Calculated properties

compound & symmetry & functional & conventional cell volume [Å³] & number of atoms in the cell \\
\hline
WC-type SeZr & P$\bar{6}$m2 & BEEF-vdW & 40.72 & 2 \\
Na$_2$PbO$_2$ (sodium plumbite) & C2/c & SevenNet-l3i5 (machine-learned potential) & 412.1 & 20 \\